{"compound": "Ca₂MnPt₄Ge₃", "space_group": "P4̄m2", "method": "r²SCAN", "states at the Fermi level [per eV per atom]": 0.54}
{"compound": "Eu₃Ga₂As₄", "space_group": "C2/c", "method": "r2SCAN+rVV10", "states at the Fermi level [per eV per atom]": 0.069}
{"compound": "Y₂Pd₄InSn", "space_group": "P3̄m1", "method": "r²SCAN", "states at the Fermi level [per eV per atom]": 0.56}
{"compound": "ZrTiCS", "space_group": "P-6m2", "method": "r²SCAN", "states at the Fermi level [per eV per atom]": 0.22}
{"compound": "IrPt₂Sb₆", "space_group": "P3̄1m", "method": "r²SCAN", "states at the Fermi level [per eV per atom]": 0.32}
{"compound": "Ti₈Ga₄C₃N", "space_group": "P3̄m1", "method": "r²SCAN", "states at the Fermi level [per eV per atom]": 0.35}
{"compound": "Fe₆GaAl", "space_group": "P4/mmm", "method": "r²SCAN", "states at the Fermi level [per eV per atom]": 0.40}
{"compound": "Rb₄NaCr₃Br₁₂", "space_group": "Im3̄m", "method": "r2SCAN+U+rVV10", "states at the Fermi level [per eV per atom]": 0.077}
{"compound": "Ba₂Au₄Ga₃Sn", "space_group": "P4̄m2", "method": "r²SCAN", "states at the Fermi level [per eV per atom]": 0.56}
{"compound": "TaV₂Ga₂", "space_group": "C2/m", "method": "r²SCAN", "states at the Fermi level [per eV per atom]": 0.50}
{"compound": "Ra₂AmOsO₆", "space_group": "Fm3̄m", "method": "r²SCAN", "states at the Fermi level [per eV per atom]": 0.052}
{"compound": "Hf₃Pt₃Zn₂", "space_group": "P6₃/mcm", "method": "r²SCAN", "states at the Fermi level [per eV per atom]": 0.59}
{"compound": "Sr3Pt3Cu", "space_group": "C2/m", "method": "r²SCAN", "states at the Fermi level [per eV per atom]": 0.27}
{"compound": "Ca2NiAl4Ge2", "space_group": "I4/mmm", "method": "r²SCAN", "states at the Fermi level [per eV per atom]": 0.30}
{"compound": "LaCuAgSi₂", "space_group": "I4̄m2", "method": "r²SCAN", "states at the Fermi level [per eV per atom]": 0.27}
{"compound": "Ca₈Mg₂Ni", "space_group": "C2/m", "method": "r²SCAN", "states at the Fermi level [per eV per atom]": 0.95}
{"compound": "SrNiCuSi", "space_group": "P6̄m2", "method": "r²SCAN", "states at the Fermi level [per eV per atom]": 0.45}
{"compound": "ScHfGa4", "space_group": "Immm", "method": "r²SCAN", "states at the Fermi level [per eV per atom]": 0.27}
{"compound": "Mg6Ag5Ga", "space_group": "Cmmm", "method": "r²SCAN", "states at the Fermi level [per eV per atom]": 0.27}
{"compound": "TaPd₂Te₃", "space_group": "P2₁/m", "method": "r2SCAN+rVV10", "states at the Fermi level [per eV per atom]": 0.36}
{"compound": "Y3Zn2Si3", "space_group": "Cmcm", "method": "r²SCAN", "states at the Fermi level [per eV per atom]": 0.48}
{"compound": "Sr₂Cu₃Ge", "space_group": "Fmmm", "method": "r²SCAN", "states at the Fermi level [per eV per atom]": 0.44}
{"compound": "Nb₄ZnGeC₂", "space_group": "P6̄m2", "method": "r²SCAN", "states at the Fermi level [per eV per atom]": 0.44}
{"compound": "Tl₃Cr₂HfSe₆", "space_group": "C2/m", "method": "r²SCAN", "states at the Fermi level [per eV per atom]": 0.20}
{"compound": "Y₅MgAu₆", "space_group": "Immm", "method": "r²SCAN", "states at the Fermi level [per eV per atom]": 0.55}
{"compound": "LaScCu₃", "space_group": "Cmcm", "method": "r²SCAN", "states at the Fermi level [per eV per atom]": 0.82}
{"compound": "La₂AlSi", "space_group": "Pmc2₁", "method": "r²SCAN", "states at the Fermi level [per eV per atom]": 0.45}
{"compound": "Ca₃Pt₃Zn", "space_group": "Cmcm", "method": "r²SCAN", "states at the Fermi level [per eV per atom]": 0.34}
{"compound": "Ti₆GeBi₂", "space_group": "P6̄2m", "method": "r²SCAN", "states at the Fermi level [per eV per atom]": 0.58}
{"compound": "SrRu2Si2", "space_group": "Fddd", "method": "r²SCAN", "states at the Fermi level [per eV per atom]": 0.21}
{"compound": "CoNi₃Pt", "space_group": "P2₁/m", "method": "r²SCAN", "states at the Fermi level [per eV per atom]": 1.20}
{"compound": "HfCoSi", "space_group": "P4/nmm", "method": "r²SCAN", "states at the Fermi level [per eV per atom]": 0.71}